First-principles data

compound & symmetry & system & observed & functional & remark & result \\
\hline
TaNbZn$_4$Tl$_2$ & P4/mmm & periodic 1/1 multilayer & - & r2SCAN & - & refractive index at 589 nm 4.222; refractive index at 193 nm 1.434; extinction coefficient at 193 nm 3.206 \\
AgGa$_2$AsS$_2$ & P$\bar{4}$m2 & - & - & HSEsol & - & net magnetic moment 0.00 μB/atom \\
non-crystalline silicon aluminum oxynitride (Al/(Si+Al) = 0.18, N/(N+O) = 0.68) & - & - & - & r2SCAN+rVV10 & a learned potential made the glass & density 2.944 g/cm³; Young's modulus 202.027 GPa; mean coordination of the cations 4.079; mean bond length 1.742 Å; formation energy -1.637 eV/atom \\
HgZnGe$_2$As$_4$ & I$\bar{4}$ & - & - & the study of doping limits (r2SCAN, against HSE06's band edges) & - & n-type doping limit below the conduction-band bottom -0.43 eV; p-type doping limit above the valence-band top -0.01 eV \\
Rb2PbO3 & Pnma & Cr on Pb's site & - & r2SCAN with HSE06 band edges & further charges may be stable & emission width at 300 K (hole capture at charge 0) 0.45 eV \\
pyrope (Mg$_3$Al$_2$Si$_3$O$_{12}$) & - & - & formation enthalpy = -6282.1 kJ/mol (pyrope, 298 K) & LAK & - & formation energy -3.09 eV/atom \\
KSbS & P2$_1$/m & - & - & MACE-MPA-0 (machine-learned potential) & - & lowest optical phonon at the zone centre (negative if imaginary) 13.54 cm⁻¹ \\
CaLaIn & P6$_3$/mmc & - & - & r2SCAN & - & resistivity times mean free path along worst axis 256 ×10⁻¹⁶ Ω m² \\